DFT results

SnNb₂F₁₁ (#72) / DFT (r2SCAN) / states at the Fermi level 0.10 per eV per atom
SrZrCo₂ (#123) / MACE-MPA-0 (machine-learned potential) / formation energy 0.1 eV per atom
(0001) β-GaSe surface (#194), Se termination above Ga / r²SCAN+rVV10 / outer atoms move out from slab middle (Se) 0.00 Å
Ba2FeUO6 (Fm-3m) / r²SCAN+U / bulk modulus 146 GPa
Rb2ZrMo3O12 (C2/c) / r²SCAN shifted to the HSE06 gap / onset of direct absorption at 1 per μm 5.17 eV / calculated onset above band gap 0.10 eV / onset of direct absorption at 10 per μm 5.35 eV / direct absorption at 589 nm 0.00 per μm / efficiency of an ideal solar cell 0.5 μm thick by direct absorption 0.0 %
ordered Mg₀.₅Zn₀.₅O (#26), electron trapped by its own lattice distortion / DFT (r2SCAN) (remark: no self-trapped carrier was found) / trapping energy 0.00 eV
NiSi on 4H-SiC(000-1) / r²SCAN with HSE06 band edges (remark: this method failed its lab check) / electron barrier 1.82 eV / hole barrier 1.32 eV
TiMoSi₂ (#25) / DFT (PBEsol) / phonon-limited resistivity at 300 K 17 μΩ cm
Ca4PtZn3 (Pmm2) / DFT (r2SCAN) / elastic constant (C44) 22.0 GPa / elastic constant (C55) 20.3 GPa / elastic constant (C66) 26.0 GPa
La2Pt4GaSn3 (P-4m2) / DFT (r2SCAN) / interband ε2 (0.5 eV) 72 / interband ε2 (0.75 eV) 42 / interband ε2 (1 eV) 30 / interband ε2 (1.25 eV) 19 / interband ε2 (1.5 eV) 15 / interband ε2 (2 eV) 12
Pr₄SmN₅ (#79) / hybrid DFT (HSE06) (remark: 4f levels left out) / calculated band gap 0.7 eV
VNiAl (#63) / DFT (r2SCAN) / volume 12 Å³ per atom